First-principles data

Within anisotropic Eliashberg theory in r²SCAN, ZrHf4C4 (C2/m, No. 12) is found to have an anisotropic Eliashberg T_c (r2SCAN) of 0.0 K.